Calculated properties

Calculations on TaWMoP3 (P3m1) with PBEsol yield a unit cell volume (Z = 1) of 87.56 Å³. Calculations on CaB3C (P4/mbm) with r2SCAN yield a unit cell volume of 188.8 Å³ and a number of formula units Z of 4. Calculations on FeGa2Te5 (Pmn21) with r2SCAN+rVV10 yield a unit cell volume (Z = 10) of 2291 Å³. With r2SCAN, we obtain for TiNb5C4 (R-3m) a unit cell volume (hexagonal axes, 30 atoms) of 382.8 Å³. With PET-OMat-S (machine-learned potential), we obtain for BaSrTiPbO6 (Pmm2) a unit cell volume (Z = 1) of 147.7 Å³ and a volume per atom of 14.77 Å³. With r2SCAN+rVV10, we obtain for Cd3Si13P12Cl10 (P31m) a unit cell volume of 899.8 Å³ and a number of formula units Z of 1. With PBEsol, we obtain for Te2PbO6 (P21/c) (remark: doubtful) a unit cell volume of 290.0 Å³ and a number of formula units Z of 2. Calculations on Ba4Sr3CaTe8 (R-3m) with r2SCAN yield a unit cell volume (hexagonal axes) of 1927 Å³ and a number of formula units Z of 3. With AM05, we obtain for AuHgPb8 (C222) a unit cell volume (20 atoms) of 584.4 Å³. With r2SCAN, we obtain for NiPt2Al4 (R-3m) a unit cell volume (hexagonal axes) of 310.2 Å³, a number of atoms in the cell of 21 and a volume per atom of 14.77 Å³. With PBE, we obtain for fluorite-type nickel disilicide a unit cell volume (Z = 4) of 161.3 Å³. Calculations on Cs2RbTlCl4 (I4/mmm) with r2SCAN+D3(BJ)-ATM yield a unit cell volume of 613.0 Å³ and a number of formula units Z of 2. With GFN1-xTB (tight binding), we obtain for Ga4PAs3 (Amm2) a unit cell volume (16 atoms) of 377.9 Å³. With r2SCAN, we obtain for HfBe2 (P6/mmm) a unit cell volume of 39.19 Å³ and a number of formula units Z of 1. Calculations on FeNO4 (C2) with PBEsol yield a unit cell volume of 143.6 Å³ and a number of formula units Z of 2. Calculations on cubic indium germanate with r2SCAN+rVV10 yield a unit cell volume (Z = 8) of 919.6 Å³. With r2SCAN, we obtain for InBiO4 (Cmmm) a unit cell volume (12 atoms) of 160.3 Å³. Calculations on Sc2Os3Ga (P63/mmc) with r2SCAN yield a unit cell volume (Z = 2) of 198.0 Å³ and a volume per atom of 16.50 Å³. With MACE-MPA-0 (machine-learned potential), we obtain for LaSbO4 (lanthanum orthoantimonate) (I41/a) a unit cell volume of 352.7 Å³ and a number of formula units Z of 4. With PET-MAD-S 1.6+D3(BJ) (machine-learned potential), we obtain for KNaLiVSe4 (I-4) a unit cell volume of 420.6 Å³ and a number of formula units Z of 2. Calculations on Hf4MnGa (P4/mcc) with HSE06 yield a unit cell volume (12 atoms) of 237.1 Å³ and a volume per atom of 19.76 Å³. With r2SCAN+rVV10, we obtain for RbAuCl2 (R-3m) a unit cell volume (hexagonal axes, 12 atoms) of 494.2 Å³. With r2SCAN, we obtain for ThMo6S8 (R-3) a unit cell volume (hexagonal axes, Z = 3) of 826.2 Å³. With SevenNet-0 (machine-learned potential), we obtain for MoCo3 (I4/mmm) a unit cell volume of 93.32 Å³ and a number of formula units Z of 2. Calculations on Fe3Au5 (P2/m) with EAM (force field) yield a unit cell volume (8 atoms) of 118.9 Å³. With r2SCAN, we obtain for Mg4Ta3NbN8 (R-3m) a unit cell volume (hexagonal axes) of 498.7 Å³ and a number of atoms in the cell of 48. With r2SCAN, we obtain for YScF6 (Pmc21) a unit cell volume (16 atoms) of 182.9 Å³. With PBEsol, we obtain for AuInFe4Se8 (F-43m) a unit cell volume of 1076 Å³ and a number of formula units Z of 4. Calculations on Y2AlGaO6 (R-3) with MACE-MPA-0 (machine-learned potential) yield a unit cell volume (hexagonal axes) of 326.3 Å³ and a number of formula units Z of 3. With r2SCAN, we obtain for MgRu2Sb (Fm-3m) a unit cell volume (Z = 4) of 244.3 Å³. With PBE, we obtain for MoP (P-6m2) a unit cell volume of 29.06 Å³, a number of atoms in the cell of 2 and a volume per atom of 14.53 Å³. Calculations on SiGeS4 (P21) with HSE06+D3 yield a unit cell volume of 297.1 Å³ and a number of atoms in the cell of 12.